## a-Nb0.67La0.33O2.17
r2SCAN+rVV10 results
remark: a learned potential made the glass
density: 5.21 g/cm³

## (010) NaLaTa2O7 surface (Cmc21, #36)
r2SCAN results
surface energy: 0.78 J/m²

## RbLiDy2O4 (Cmcm)
HSE06 results
remark: 4f levels left out
calculated band gap: 5.08 eV

## ScFe4P2 (P42/mnm, #136)
r2SCAN results
interband ε2 (3 eV): 12
interband ε2 (5 eV): 8.5